Compound, Space group, Theory, Remark, Result
Li2SiH4Cl2, "P3, #143", r²SCAN+rVV10, -, unit cell volume (Z = 1) 145.6 Å³
Ag2CdSiSe2S2, "C2, #5", HSE06, -, unit cell volume (16 atoms) 385.8 Å³
CaSiPAs, "I212121, #24", mBEEF, -, unit cell volume 371.1 Å³; number of formula units Z 4
NaRuBi2O6, "P21/c, #14", PBEsol, not the ground state, unit cell volume (20 atoms) 264.2 Å³
CdTiBi2, "R3m, #160", PET-OMAD-S (machine-learned potential), -, "unit cell volume (hexagonal axes, 12 atoms) 333.1 Å³; volume per atom 27.76 Å³"
RbKCdS2, "I-4m2, #119", r²SCAN, -, unit cell volume 307.8 Å³; number of atoms in the cell 10
Mn3Fe2Pt, "P3m1, #156", PET-OMat-S (machine-learned potential), not the ground state, unit cell volume 71.04 Å³; number of atoms in the cell 6
Al4Se3Po2, "C2/m, #12", r²SCAN+SOC, -, unit cell volume (18 atoms) 431.9 Å³
Ta5As4, "I4/m, #87", r²SCAN, -, unit cell volume (Z = 2) 333.4 Å³
double perovskite Ba2ScTaO6, "Fm-3m, #225", PET-MAD-S 1.6 (machine-learned potential), -, unit cell volume 558.9 Å³; number of atoms in the cell 40
Ge3Si, "C2/m, #12", GFN1-xTB (tight binding), -, unit cell volume 379.3 Å³; number of formula units Z 4; volume per atom 23.71 Å³
Y3Cu, P4/mmm, PBEsol, -, unit cell volume 102.7 Å³; number of atoms in the cell 4
Ti3W, "Immm, #71", PBEsol, -, unit cell volume 129.4 Å³; number of formula units Z 2
Li2NbBiO6, "R-3, #148", PBEsol, -, "unit cell volume (hexagonal axes, Z = 3) 336.1 Å³; volume per atom 11.20 Å³"
Ti2RhPtZn2, "P-6m2, #187", r²SCAN, -, unit cell volume 87.32 Å³; number of atoms in the cell 6
FePS3, "C2/m, #12", rev-vdW-DF2, not the ground state, unit cell volume 376.0 Å³; number of formula units Z 4
Au5Al3, "P4/mmm, #123", PET-OMat-S (machine-learned potential), -, unit cell volume 133.9 Å³; number of atoms in the cell 8
dolomite-type MgSn(BO3)2, -, r²SCAN, -, unit cell volume (hexagonal axes) 287.4 Å³; number of atoms in the cell 30; volume per atom 9.580 Å³
NiSi26C27, "F-43m, #216", r²SCAN, -, unit cell volume (216 atoms) 2238 Å³
TaO2, "Pa-3, #205", rVV10, -, unit cell volume 134.0 Å³; number of atoms in the cell 12
Ta3VIr2Co4, "Amm2, #38", PBEsol, -, unit cell volume (20 atoms) 265.1 Å³; volume per atom 13.25 Å³
Ba2ZnMoO6, "Fm-3m, #225", CHGNet 0.3.0+D3(BJ) (machine-learned potential), -, unit cell volume (Z = 4) 547.0 Å³; volume per atom 13.68 Å³
LaPdCdCu, "F-43m, #216", SevenNet-l3i5 (machine-learned potential), -, unit cell volume 339.2 Å³; number of formula units Z 4; volume per atom 21.20 Å³
Ge3PO4F3, "P1, #1", SevenNet-0 (machine-learned potential), -, unit cell volume 200.2 Å³; number of formula units Z 1